Mo3Ta (#10) by LDA -> unit cell volume 62.22 Å³, number of atoms in the cell 4
C16H4Br4N4 (#2) by r2SCAN+D3(BJ)-ATM -> unit cell volume (Z = 1) 382.1 Å³
PtIrLa2 (#11) by r²SCAN -> unit cell volume (8 atoms) 197.1 Å³, volume per atom 24.64 Å³
AuCuSn2 (P-3m1) by PBEsol -> unit cell volume (4 atoms) 81.26 Å³
Np2AsH2Se (#164) by r²SCAN -> unit cell volume (Z = 1) 104.4 Å³
Be3Hg5S6Se2 (P3m1) by r²SCAN -> unit cell volume (16 atoms) 353.3 Å³, volume per atom 22.08 Å³
WMoSi2C4 (#156) by r²SCAN -> unit cell volume 91.87 Å³, number of formula units Z 1, volume per atom 11.48 Å³
ZrSi4C5 (P3m1) by PBEsol -> unit cell volume (Z = 1) 114.0 Å³
NaK3Rb2F6 (#5) by HSE06 -> unit cell volume (Z = 2) 492.6 Å³
AgBiPCl (R3m) by PET-MAD-S 1.6+D3(BJ) (machine-learned potential) -> unit cell volume (hexagonal axes, 12 atoms) 277.5 Å³
Hg3Os4Zr3Hf3 (#107) by r²SCAN -> unit cell volume 491.7 Å³, number of atoms in the cell 26
In3NiMn2 (#123) by SOGGA -> unit cell volume (6 atoms) 95.12 Å³